Simulation summary

Crystal; Symmetry; Case; Theory; Theoretical LDA band gap [eV]
Sr(N3)2; Fddd; compare: mixture; LDA; 3.58